Simulation summary

* anti-rutile Ti₂N, biaxially strained by -2% in the (110) plane: GFN1-xTB (tight binding) lowest optical phonon frequency at Γ (imaginary shown as negative) -138.4 1/cm
* P₄Se₃ in Pnma: r2SCAN+D3(BJ) lowest optical phonon frequency at Γ (imaginary shown as negative) 23.56 1/cm
* NiPt₅Cu₄Ga₂ in C2/m, pressure: 4 GPa: r²SCAN lowest optical phonon frequency at Γ (imaginary shown as negative) 35.08 1/cm
* CdZn₃O₄ in P4̄m2: MACE-MPA-0+D3(BJ) (machine-learned potential) lowest optical phonon frequency at Γ (imaginary shown as negative) 63.77 1/cm
* half-Heusler CuMgBi, pressure: 3 GPa: SG4 lowest optical phonon frequency at Γ (imaginary shown as negative) 158.5 1/cm
* CdHgZn₂Se₄ in R3m: SevenNet-0 (machine-learned potential) lowest optical phonon frequency at Γ (imaginary shown as negative) 21.82 1/cm
* Ba₂MgCd₃Ge₄ in C222, biaxially strained by +0.5% in the (001) plane: PET-OMAD-S (machine-learned potential) lowest optical phonon frequency at Γ (imaginary shown as negative) 35.03 1/cm
* WPd₃ in I4/mmm, pressure: 10 GPa: r²SCAN lowest optical phonon frequency at Γ (imaginary shown as negative) 134.2 1/cm
* TaMo7 in I4/mmm: GGA-PBEsol lowest optical phonon frequency at Γ (imaginary shown as negative) 135.4 1/cm, e-ph resistivity at 300 K (I ∥ ab) 5.301 μΩ cm, ρph(300 K) along c 5.750 μΩ cm, e-ph coupling constant 0.318, electron MFP at 300 K 14.81 nm
* W₃Hg in Pm3̄n: HISS lowest optical phonon frequency at Γ (imaginary shown as negative) 65.96 1/cm
* TbRu₂B₂ in I4/mmm, -1.5% strain along [110], no Poisson relaxation: r²SCAN lowest optical phonon frequency at Γ (imaginary shown as negative) 92.20 1/cm
* Mo₂SSe₂Te in Pm, biaxially strained by +1% in the (001) plane: SevenNet-l3i5+D3(BJ) (machine-learned potential) lowest optical phonon frequency at Γ (imaginary shown as negative) 80.92 1/cm
* NbTaAl₂ in Cmmm: r²SCAN lowest optical phonon frequency at Γ (imaginary shown as negative) 100.6 1/cm
* YNi2GeAs in I4mm, on the lattice of YNi2GeP: PET-OMat-S (machine-learned potential) lowest optical phonon frequency at Γ (imaginary shown as negative) 77.43 1/cm
* KMgPCl₆ in P312: r²SCAN lowest optical phonon frequency at Γ (imaginary shown as negative) 38.75 1/cm, average high-frequency dielectric constant 3.102, mean long-wavelength refractive index 1.761, birefringence (ne − no) -0.166
* HfZrTiS₆ in Cm, +2.4% strain along [010], no Poisson relaxation: PET-OMAD-S+D3(BJ) (machine-learned potential) lowest optical phonon frequency at Γ (imaginary shown as negative) 61.13 1/cm
* Ag₃Al in Cmmm: AM05 lowest optical phonon frequency at Γ (imaginary shown as negative) 34.79 1/cm
* Li₂GaAlO₄ in I4̄: GGA-PBEsol lowest optical phonon frequency at Γ (imaginary shown as negative) 246.4 1/cm
* zinc blende InP, biaxially strained by -1% in the (110) plane: GFN1-xTB (tight binding) lowest optical phonon frequency at Γ (imaginary shown as negative) 337.4 1/cm
* Co₃AgCu₄ in P2/m: EAM (force field) lowest optical phonon frequency at Γ (imaginary shown as negative) 75.06 1/cm
* AlGaSe₅ in I4̄, pressure: 2 GPa: r²SCAN lowest optical phonon frequency at Γ (imaginary shown as negative) 93.96 1/cm, average high-frequency dielectric constant 9.428, mean long-wavelength refractive index 3.071, birefringence (ne − no) -0.705
* Hf₂PtS₆ in P3̄m1, +2% strain along [112̄0], no Poisson relaxation: HSE06+D3 lowest optical phonon frequency at Γ (imaginary shown as negative) 14.92 1/cm
* SrCa2As2 in P-3m1: r²SCAN lowest optical phonon frequency at Γ (imaginary shown as negative) 97.98 1/cm, average lattice thermal conductivity at 300 K 3.399 W/mK, 300 K lattice thermal conductivity (LTC) transverse to the c axis 3.316 W/mK, κL along the c axis at 300 K 3.566 W/mK, Tr(κL)/3 at 300 K with zero isotopic mass variance 3.416 W/mK
* K₅InO₄ in P2/m: SevenNet-l3i5 (machine-learned potential) (remark: doubtful: it relaxed to a cell whose proportions differ from the given one's by over 8%) lowest optical phonon frequency at Γ (imaginary shown as negative) -78.31 1/cm
* FeCo₄ in I4/m: MEAM (force field) lowest optical phonon frequency at Γ (imaginary shown as negative) 173.0 1/cm
* Ni₂AlSi in Fm3̄m: SevenNet-l3i5 (machine-learned potential) lowest optical phonon frequency at Γ (imaginary shown as negative) 110.4 1/cm
* Ge₃O₄ in P2₁/c, uniaxially strained by -0.75% along [001]: r2SCAN+rVV10 lowest optical phonon frequency at Γ (imaginary shown as negative) 107.3 1/cm
* InN in F-43m, +1.2% biaxial strain in the (001) plane: GGA-PBEsol lowest optical phonon frequency at Γ (imaginary shown as negative) 437.6 1/cm, average lattice thermal conductivity at 300 K 114.4 W/mK, 300 K lattice thermal conductivity (LTC) transverse to the c axis 115.0 W/mK, κL along the c axis at 300 K 113.1 W/mK, Tr(κL)/3 at 300 K with zero isotopic mass variance 115.9 W/mK [expt.: unstrained InN (P63mc): thermal conductivity 1.2 W/(cm K); unstrained InN (wurtzite, P63mc): thermal conductivity 1 W/(cm K) (300 K)]
* ScAlN₂ in I4₁/amd, pressure: 8 GPa: r²SCAN lowest optical phonon frequency at Γ (imaginary shown as negative) 165.2 1/cm
* Sc₄As₃Se in Cmmm, in the Sc₄Sb₃Se lattice: MACE-MPA-0 (machine-learned potential) lowest optical phonon frequency at Γ (imaginary shown as negative) 80.62 1/cm
* Sn₂CSi₅ in P4̄2m: r²SCAN lowest optical phonon frequency at Γ (imaginary shown as negative) 82.99 1/cm
* Sr₂AgZn in Fm3̄m: MACE-MPA-0 (machine-learned potential) lowest optical phonon frequency at Γ (imaginary shown as negative) 51.44 1/cm